First-principles data

[r2SCAN meta-GGA] TiPd4 (I4/m, no. 87): magnitude of the Pd quadrupole coupling constant = 76.3 MHz, max. NQR freq. (Pd) = 21.4 MHz